{"formula": "SrCaAu2", "sg": "Fm-3m, cubic", "xc": "r2SCAN meta-GGA", "net magnetic moment μ [μB/atom]": 0.0}
{"formula": "Th2B", "sg": "R-3m, rhombohedral", "xc": "r2SCAN meta-GGA", "net magnetic moment μ [μB/atom]": 0.0}